DFT results

compound; space group; theory; result
ScNb2Zn; P4/mmm; PBEsol+DMFT; γ 12.092 mJ/(mol K²)
monoclinic MnV10; C2/m; r2SCAN; "energy above the hull (EAH) 9 meV/atom; cohesive energy (E_coh) 4.57 eV atom⁻¹; DOS at EF 1.27 per eV per atom; bare electronic specific heat coefficient γ 33.0 mJ/(mol K²); D_calc 6.46 g cm⁻³"
ZrTa3Ru4; Pmmm; r2SCAN; "energy above the hull (EAH) 76 meV/atom; cohesive energy (E_coh) 7.27 eV atom⁻¹; DOS at EF 0.76 per eV per atom; bare electronic specific heat coefficient γ 14.24 mJ/(mol K²); D_calc 13.35 g cm⁻³; E_form (SOC) -0.434 eV atom⁻¹"
hexagonal GaNbTiC; P-6m2; PBEsol+DMFT; γ 3.104 mJ/(mol K²)
tetragonal AlCuPt2; P4/mmm; r2SCAN; "energy above the hull (EAH) 11 meV/atom; cohesive energy (E_coh) 5.46 eV atom⁻¹; DOS at EF 0.18 per eV per atom; bare electronic specific heat coefficient γ 1.68 mJ/(mol K²); D_calc 14.51 g cm⁻³; E_form (SOC) -0.721 eV atom⁻¹"
monoclinic Ta2MnS6; C2/m; r2SCAN+rVV10; "S_vib(50 K) 20.7 J/(mol K); S_vib(100 K) 65.7 J/(mol K); S_vib(200 K) 160.2 J/(mol K); S_vib(298 K) 234.0 J/(mol K); S_vib(600 K) 379.8 J/(mol K); S_vib(1000 K) 492.3 J/(mol K)"
monoclinic MnZr2Ge2; C2/m; r2SCAN; "energy above the hull (EAH) 67 meV/atom; cohesive energy (E_coh) 5.18 eV atom⁻¹; DOS at EF 0.48 per eV per atom; bare electronic specific heat coefficient γ 5.65 mJ/(mol K²); D_calc 7.14 g cm⁻³"
monoclinic Ga3AuCa2; Cm; r2SCAN; "energy above the hull (EAH) 5 meV/atom; cohesive energy (E_coh) 3.37 eV atom⁻¹; DOS at EF 0.40 per eV per atom; bare electronic specific heat coefficient γ 5.70 mJ/(mol K²); D_calc 6.37 g cm⁻³; E_form (SOC) -0.693 eV atom⁻¹"